Simulation summary

At the PET-OMat-S (machine-learned potential) level, rhombohedral Zr2AuAl3 in R-3m shows a volume of the conventional unit cell (hexagonal axes) of 321.3 Å³ and a number of atoms in the cell of 18. At the HSE06+D3(BJ) level, monoclinic In2Sb2TeSe5 in Pm shows a volume of the conventional unit cell (10 atoms) of 257.5 Å³. At the r2SCAN+rVV10 level, monoclinic LaAcGaN3 in C2/c shows a volume of the conventional unit cell of 772.8 Å³ and a number of atoms in the cell of 48. According to r2SCAN, monoclinic YSc12Zr5 in C2/m has a volume of the conventional unit cell (Z = 2) of 895.0 Å³ and a volume per atom of 24.86 Å³. According to r2SCAN, cubic Cr3Pd in Pm-3n has a volume of the conventional unit cell of 98.07 Å³, a number of formula units Z of 2 and a volume per atom of 12.26 Å³. According to rVV10, Hf2GeS4Se2 in Cm has a volume of the conventional unit cell (Z = 2) of 429.6 Å³. According to EAM (force field), cubic Ta in Im-3m has a volume of the conventional unit cell (2 atoms) of 36.02 Å³ and a volume per atom of 18.01 Å³. According to r2SCAN, monoclinic La3Pd2Ge4 in C2/m has a volume of the conventional unit cell of 419.0 Å³, a number of atoms in the cell of 18 and a volume per atom of 23.28 Å³. At the N12 level, tetragonal YZrIn in I4mm shows a volume of the conventional unit cell of 149.3 Å³ and a number of atoms in the cell of 6. At the HSEsol level, orthorhombic ZrPt in Cmcm shows a volume of the conventional unit cell (Z = 4) of 148.4 Å³ and a volume per atom of 18.55 Å³. According to HSE06, tetragonal Ba6AlGaO10 in I-42m has a volume of the conventional unit cell of 611.8 Å³, a number of formula units Z of 2 and a volume per atom of 16.99 Å³. According to r2SCAN, orthorhombic CoPt2 in Cmcm has a volume of the conventional unit cell (12 atoms) of 170.2 Å³. At the r2SCAN+SOC level, Ta2NbPd in P4/mmm shows a volume of the conventional unit cell (Z = 1) of 68.21 Å³. At the LDA level, rhombohedral LaTlTe2 in R-3m shows a volume of the conventional unit cell (hexagonal axes, Z = 3) of 414.9 Å³. According to PET-OMat-S (machine-learned potential), AgTlSSe in I212121 has a volume of the conventional unit cell (16 atoms) of 452.2 Å³. According to HSEsol, Ga2B2P3Sb in R3m has a volume of the conventional unit cell (hexagonal axes, Z = 3) of 411.7 Å³.